## rubidium bismuth selenide Rb8Bi2Se [Immm, no. 71]
r2SCAN+rVV10 results
heat of formation: -0.68 eV per atom

## chalcopyrite ZnGeP2 [I-42d, no. 122]
r2SCAN+rVV10 results
area fraction of {001} facets in the Wulff shape: 1 %

## BiSbTe2S [R3m, no. 160], holes
r2SCAN + SOC results
remark: The undoped crystal's own electrons and holes change the coefficient by 10 μV/K or more up to 10¹⁸ per cm³ at 300 K, up to 10¹⁹ at 600 K and up to 10²⁰ at 900 K, and the second set's often at heavier doping and lower temperature too. Those values hang on the gap, and on giving electrons and holes the same relaxation time. r2SCAN usually makes a gap too narrow. HSE06 gives these bands a gap of 0.05 eV
maximum S²σ/τ at 600 K: 49 ×10¹⁰ W/(m K² s)
maximum S²σ/τ at 900 K: 83 ×10¹⁰ W/(m K² s)

## BaYCuCoO5 [P4mm], at 600 K
r2SCAN+U results
phonon thermal conductivity (κ_ph): 2.6 W/(m·K)
k_L (no isotope scattering): 2.6 W/(m·K)
κ_ph with boundary scattering for 100 nm grains: 2.2 W/(m·K)
lattice thermal diffusivity: 0.83 mm²/s
C_V per unit volume: 3.11 MJ/(m³ K)
mode-heat-capacity-weighted average anharmonic linewidth as a percentage of frequency: 6.4

## Rh4Sb3AsSe4 [R3, no. 146]
HSE06 results
calculated E_gap: 1.08 eV

## cesium thorium tungsten oxide Cs2ThW3O12 [R-3m, no. 166]
r2SCAN shifted to the HSE06 gap results
refractive index n (λ → ∞): 2.11
ion-clamped dielectric constant: 4.46
n at 589 nm: 2.20
birefringence in the long-wavelength limit: 0.058
Δn(589 nm): 0.060
ν_d: 18

## VMo3 intermetallic [Immm, no. 71]
PBEsol results
remark: without LO-TO splitting
top zone-centre optical mode: 289 cm⁻¹

## TlAgS [Pnma], (100) surface, ending in half a plane of Tl over S
r2SCAN results
specific surface energy: 0.22 J/m^2

## BaSn2 intermetallic [Fd-3m, no. 227]
r2SCAN results
D(E_F) with spin-orbit interaction: 0.48 per eV per atom

## hafnium niobium oxide HfNb3O8 [R-3m, no. 166]
HSE06 results
density of states N(E) averaged over approximately E_F ± 0.4 eV: 0.527 states/eV per atom

## InGaZnO4 [P2/m], Mg on Zn's site next to Sn on In's site, an ordered alloy
HSE06 results
E_bind (positive means attraction) for Fermi energy at the valence band edge: 0.01 eV
E_bind (positive means attraction) for Fermi energy at mid-gap: 0.01 eV
E_bind (positive means attraction) for Fermi energy at the conduction band edge: 0.01 eV
E_bind (positive means attraction) for neutral pair from neutral constituents: 0.01 eV

## scandium hafnium nitride Sc2HfN3 [P-3m1, no. 164]
r2SCAN results
D(E_F) with spin-orbit interaction: 0.17 per eV per atom
E_coh with spin-orbit coupling: 6.88 eV per atom